First-principles data

* orthorhombic MgIr2Al3 (space group Cmmm): r²SCAN volume of the unit cell 211.0 Å³, number of formula units Z 2, volume per atom 17.58 Å³
* CSi7 (space group P-4m2): PET-OMat-S (machine-learned potential) volume of the unit cell (Z = 1) 140.5 Å³
* Zr8CuCd (space group P4/mmm): r²SCAN+rVV10 volume of the unit cell (Z = 2) 428.4 Å³
* triclinic C8N4S8 (space group P-1): r²SCAN+D4 volume of the unit cell 365.8 Å³, number of formula units Z 1